Calculated properties

According to DFT-r2SCAN, BaInO3 [Pm-3m, no. 221] has a unit cell volume (Z = 1) of 75.70 Å³ and a volume per atom of 15.14 Å³.
At the DFT-r2SCAN level, CaPd2Pt3 [P6/mmm, no. 191] shows a unit cell volume (Z = 1) of 108.0 Å³.
According to PET-OMAD-S (machine-learned potential), hydrophilite (calcium chloride) (remark: doubtful) has a unit cell volume of 166.2 Å³, a number of formula units Z of 2 and a volume per atom of 27.69 Å³.
According to r²SCAN+rVV10, CuAu-ordered CuInTe2 [P-4m2] has a volume of the conventional unit cell (Z = 1) of 119.4 Å³ and a volume per atom of 29.84 Å³.
According to DFT-r2SCAN, Li2YSn [F-43m, no. 216] has a unit cell volume (Z = 4) of 358.1 Å³.
At the DFT-HSE06 level, HfSnO4 [I41/amd, no. 141] shows a unit-cell volume (Z = 4) of 311.2 Å³.
According to DFT-r2SCAN, WO2 [Pbcn] has a cell volume (Z = 4) of 130.7 Å³ and a volume per atom of 10.89 Å³.
At the DFT-r2SCAN level, VHfCN [I41md, no. 109] shows a unit-cell volume (16 atoms) of 169.2 Å³.
According to DFT-r2SCAN, B7O3N5 [P-6m2, no. 187] has a unit-cell volume of 141.9 Å³ and a number of atoms in the cell of 15.
According to MACE-MPA-0 (machine-learned potential), HfZrVGeO8 [I-4] has a unit-cell volume of 259.4 Å³ and a number of formula units Z of 2.
According to r²SCAN+rVV10, Hf3Zr2ScCoBi2 [Ama2, no. 40] has a unit cell volume of 769.4 Å³, a number of formula units Z of 4 and a volume per atom of 21.37 Å³.
At the DFT-r2SCAN level, Ta14SiGe [Cmmm, no. 65] shows a cell volume V of 565.3 Å³ and a number of formula units Z of 2.
According to DFT-HSE06, sodium lanthanum titanate (NaLaTi2O6) [R3, no. 146] has a cell volume (hexagonal axes) of 344.1 Å³ and a number of atoms in the cell of 30.
According to DFT-PBE, LaNi2P2 [I4/mmm, no. 139] has a cell volume of 155.2 Å³, a number of formula units Z of 2 and a volume per atom of 15.52 Å³.
According to r²SCAN+rVV10, LiAgIn2S4 [I-4, no. 82] has a cell volume V (Z = 2) of 373.4 Å³.
At the PBE+D3(BJ) level, PbSiP2 [P3m1, no. 156] shows a volume of the unit cell (Z = 1) of 101.4 Å³ and a volume per atom of 25.36 Å³.